Simulation summary

When He migration by the interstitial mechanism in GaP (zinc-blende, charge 0) is calculated with CCSD(T) embedded in RPA+ (remark: The region's orbitals weren't clearly set apart from the rest in both structures, so the two regions may not be alike), the migration barrier (in all three dimensions) is 0.78 eV.
We ran HSE06 on migration of the B_Si–V_Si pair in 4H-silicon carbide (charge state -2, unpaired electrons: 3) (remark: this method missed its lab check) and found that its migration barrier (within the (0 0 1) plane) is 3.39 eV.